DFT results

At the r2SCAN level, rhombohedral HgGa4P4Se (R3m, #160) (remark: without LO-TO splitting) shows an ω_max(Γ) of 378 cm⁻¹.
At the r2SCAN, quasi-harmonic to first order level, L12 CrNi3 (Pm-3m, #221) shows an average linear CTE at room temperature (r2SCAN) of 11.5 ppm/K, a r²SCAN mean coefficient of linear thermal expansion (CLTE) between 300 and 1000 K of 12.4 ppm/K, an average Grüneisen parameter at room temperature (r2SCAN) of 1.81 and a r2SCAN thermal pressure coefficient at room temperature of 6.43 MPa/K.
At the r2SCAN with spin–orbit coupling level, CdTcCl6 (P-31m) shows an orbital magnetic moment of chlorine with spins along [0 0.01 1] of 0.003 μ_B and an orbital magnetic moment of chlorine with spins along [0 1 −0.01] of 0.002 μ_B.
At the r2SCAN level, ScZr3Rh4 (Pmmm) shows a DOS at EF of 0.79 per eV per atom.
According to DD-RSH-CAM, the hydrogen interstitial in trigonal SrCa2O3 (P-3m1, #164) has a (+/-) level relative to the valence band maximum of 4.72 eV and a (+/-) level's depth below the conduction band minimum of 1.93 eV.
According to r2SCAN+U, cubic Rb2HgNiF6 (Fm-3m, #225) has a cell volume per atom of 15.8 Å3/atom.
At the r2SCAN with HSE06 band edges level, a vacancy on the oxygen sublattice in CaFe2O4-type SrSc2O4 (4c (0.07, 0.25, 0.57)) (remark: further charges may be stable) shows a (2+/+) level relative to the valence band maximum of 3.06 eV, a (2+/+) level's depth below the conduction band minimum of 2.09 eV, a (+/0) level relative to the valence band maximum of 4.07 eV and a (+/0) level's depth below the conduction band minimum of 1.08 eV.
According to HSE06, interstitial Cu in amorphous HfO2 (remark: this method missed its lab check; a learned potential made the glass; often inside a band) has a σ[ε_vert(+2→+3) − E_VBM] over sites of 0.15 eV.
According to r2SCAN+rVV10, amorphous Ga2O3-SnO2-ZnO-ZrO2 (25 mol% ZnO, 20.2 mol% ZrO2 and 19 mol% Ga2O3, balance SnO2) (remark: a learned potential made the glass; this method failed its lab check; its conductivities tend to be low) has an AF thermal conductivity at room temperature of 0.867 W m-1 K-1 and an α(300 K) of 0.341 mm²/s.
At the r2SCAN level, cubic MgCu4Sb (F-43m, #216) shows a cell volume per atom of 14.6 Å3/atom.
According to r2SCAN+rVV10, rhombohedral LaAgTeS (10-17) (R-3m, #166) (outermost layer S, subsurface Te) has a height of occupied surface states above the valence-band maximum (VBM) of 0.19 eV and a directionally averaged tensile surface stress of 0.4 N/m.
At the r2SCAN level, Mn4Sb3As (P-6m2) shows a crystal density of 6.63 g/cm3, an energy relative to competing phases of 29 meV per atom, a cohesive energy of 3.19 eV atom⁻¹ and a DOS(EF) of 0.42 per eV per atom.
According to r2SCAN, tetragonal MnRh2Cu (P4/mmm, #123) has a plasma frequency of 5.76 eV, an RMS Fermi velocity of 3.91 ×10⁵ m/s, a product of resistivity and mean free path of 6.64 ×10⁻¹⁶ Ω m², a ħω_p,min of 5.07 eV, a max. plasma freq. of 6.08 eV and an electrical resistivity times electron mean free path (ρ·λ) for transport along the best axis of 6.01 ×10⁻¹⁶ Ω m².
At the r2SCAN level, rhombohedral Li3CeS3 (R-3, #148) shows an average QTAIM atomic volume of Li of 3.7 Å^3, an average QTAIM atomic volume of Ce of 20.3 Å^3 and an average QTAIM atomic volume of S of 37.7 Å^3.
At the r2SCAN level, LaFe2As2 (I4/mmm) shows a first-neighbor distance r(Fe–As) of 2.42 Å and a first-neighbor distance r(La–As) of 3.23 Å.
According to HSE06, a vacancy on the oxygen sublattice in tetragonal Ba2YHO3 (P4/nmm, #129) (2c (0.25, 0.25, 0.92)) has a (-/2-) level relative to the valence band maximum of 4.53 eV and a (-/2-) level's depth below the conduction band minimum of 0.06 eV.
According to r2SCAN, tetragonal Ca4PtAg (P4/mmm, #123) has a plasma frequency of 3.50 eV, an RMS Fermi velocity of 5.71 ×10⁵ m/s, a product of resistivity and mean free path of 23.5 ×10⁻¹⁶ Ω m², a ħω_p,min of 3.42 eV, a max. plasma freq. of 3.64 eV and an electrical resistivity times electron mean free path (ρ·λ) for transport along the best axis of 21.9 ×10⁻¹⁶ Ω m².
According to r2SCAN, cubic TiMo4Al3 (Im-3m, #229) has a crystal density of 6.99 g/cm3, an energy relative to competing phases of 326 meV per atom, a cohesive energy of 4.75 eV atom⁻¹ and a DOS(EF) of 0.85 per eV per atom.
At the r2SCAN level, tetragonal Sr2HfSnS6 (P4mm, #99) shows a crystal density of 4.124 g/cm3, a mean nearest-neighbour distance of 2.546 Å, a unit-cell parameter a of 4.734 Å, a c lattice constant of 11.95 Å and a ⟨d⟩ from the S site to its 2 NNs of 2.645 Å.
According to r2SCAN, Rb3TlRu2O8 (P-3m1) has a net magnetic moment μ of 0.00 μB per atom.
According to r2SCAN+rVV10, triclinic C12H22CoO6 (P-1, #2) has a net magnetic moment μ of 0.07 μB per atom.
According to r2SCAN+rVV10 with HSE06 band edges, a vertical CaFI/GeSe heterostructure of monolayers has a conduction-band edge of CaFI above that of GeSe of 1.36 eV.
According to r2SCAN, monoclinic Sr6Y2Al4O15 (C2, #5) (at a temperature of 300 K) has a lattice thermal conductivity along the a axis of 1.2 W m-1 K-1, a κL,b of 1.0 W m-1 K-1 and a c-axis lattice thermal conductivity of 1.1 W m-1 K-1.
According to r2SCAN, tetragonal Ca3GaSn12 (P4/mmm, #123) has a gallium 4s occupation number per atom of 1.7, an EF-referenced center of mass of the occupied Ga 4s partial DOS of -4.56 eV, a gallium 4p occupation number per atom of 1.5, an EF-referenced center of mass of the occupied Ga 4p partial DOS of -4.36 eV, a tin 5s occupation number per atom of 1.7 and an EF-referenced center of mass of the occupied Sn 5s partial DOS of -6.72 eV.